DFT results

1. Al8AsPSb6 [Amm2]: GGA-PBEsol volume of the conventional unit cell 870.7 Å³, number of atoms in the cell 32